* Ni6TaHf (space group P-6m2): HSE06 volume of the unit cell 97.95 Å³, number of atoms in the cell 8, volume per atom 12.24 Å³
* Tl2CoSnTe4 (space group I-42m): MACE-MPA-0 (machine-learned potential) cell volume (Z = 2) 528.9 Å³
* RuRb4O4 (space group C2/m): r2SCAN+rVV10 cell volume (Z = 2) 370.4 Å³, volume per atom 20.58 Å³
* GaAlSc2O6 (space group R3): PBE unit cell volume (hexagonal axes) 316.0 Å³, number of formula units Z 3
* In2Se (space group I41/amd): r2SCAN+rVV10 volume of the conventional unit cell (12 atoms) 296.2 Å³
* TiNiIn (space group P63/mmc): r2SCAN unit cell volume 93.97 Å³, number of atoms in the cell 6
* NiCoSi2 (space group P21): r2SCAN unit cell volume (8 atoms) 86.08 Å³
* V5Ba2O9 (space group P4/mmm): r2SCAN cell volume V 182.6 Å³, number of atoms in the cell 16, volume per atom 11.41 Å³